Simulation summary

compound  symmetry  functional  Neel temperature [K]  mean field temperature [K]  Curie Weiss temperature [K]  magnon bandwidth [meV]  fastest magnon speed [km/s]  slowest magnon speed [km/s]
ScRuSbO6  P42nm  r2SCAN  5.3  13  -41  5.1  1.9  1.4